Calculated properties

| compound | space group | case | theory | remark | result |
|---|---|---|---|---|---|
| CaCo2AlSi2 | No. 38 | - | the RPA on the volume (on r²SCAN's orbitals) | - | volume in the random-phase approximation 15.23 Å³/atom |
| BaPtO3 | No. 186 | - | r²SCAN | signs depend on the cell's orientation | electronic contribution to the Pockels coefficient r33 0.35 pm/V; electronic contribution to the Pockels coefficient r13 0.40 pm/V; electronic contribution to the Pockels coefficient r51 0.25 pm/V |
| CaPb4S5 | No. 71 | - | GGA-PBEsol | - | speed of sound (shear waves, polycrystal) 2.198 km/s; ΘD (elastic) 248.5 K |
| C15H10O2 | No. 2 | pressurized to 0.5 GPa | DD-r²SCANH | - | calculated Eg (direct) 3.390 eV |